{"compound": "La3GdCu2O8", "space_group": "P4mm", "method": "DFT (r2SCAN)", "magnetic moment per formula unit [μB]": 0.00}
{"compound": "KNb5Te8", "space_group": "C2/m", "method": "r2SCAN+rVV10", "net moment per formula unit [μB]": 0.00}
{"compound": "Zr5Sn3", "space_group": "P63/mcm", "method": "DFT-LDA", "total spin moment per formula unit [μB]": 0.00}
{"compound": "Tl2Ce4O11", "space_group": "P21/c", "method": "DFT (r2SCAN)", "magnetic moment [μB per formula unit]": 0.00}